Q: What does vdW-DF2 give for AlSc₄SeS₂ (P2/m)?
A: The unit cell volume (8 atoms) is 167.1 Å³.

Q: What does PET-OMAD-S (machine-learned potential) give for Li4Zn3 (I4/mmm)?
A: The cell volume V is 209.6 Å³ and the number of atoms in the cell is 14.

Task: estimate the r2SCAN result for ZnCo₃Sc₂ (P6₃/mmc).
Answer: unit cell volume 172.8 Å³, number of atoms in the cell 12 and volume per atom 14.40 Å³

Q: What does r2SCAN give for AlCr2TiN4 (P3m1)?
A: The conventional cell volume (Z = 2) is 155.5 Å³.

Task: estimate the HSEsol result for Ba2CaZrH2O4 (P4/mbm).
Answer: unit-cell volume (20 atoms) 302.6 Å³

Task: estimate the r2SCAN result for Ga₂ZnSeS₃ (Cm).
Answer: volume of the unit cell (Z = 2) 302.5 Å³

Task: estimate the MACE-MPA-0+D3(BJ) (machine-learned potential) result for PbCuF₆ (P1̄).
Answer: cell volume V (Z = 1) 114.2 Å³ and volume per atom 14.27 Å³

Q: What does PBEsol give for LiF?
A: The unit cell volume (Z = 4) is 64.73 Å³.

Task: estimate the rigid-ion Morse (force field) result for alpha-PbO2-type SnO₂.
Answer: unit cell volume (12 atoms) 142.2 Å³

Task: estimate the r2SCAN+rVV10 result for Zn3Fe2Ga4Te12 (I-42m).
Answer: unit-cell volume 1241 Å³ and number of formula units Z 2

Q: What does PBEsol give for VHfTi₂N₄ (R3m)?
A: The unit cell volume (hexagonal axes) is 231.0 Å³ and the number of formula units Z is 3.

Task: estimate the rVV10 result for Sn₄Ni₃ (C2/m).
Answer: unit cell volume (14 atoms) 263.5 Å³